Calculated properties

| formula | symmetry | theory | unit cell volume [Å³] | number of formula units Z |
|---|---|---|---|---|
| In8As5Sb3 | Pm | PBE | 514.5 | 1 |
| Y2Co2AlSn3 | Cm | r²SCAN | 313.4 | 2 |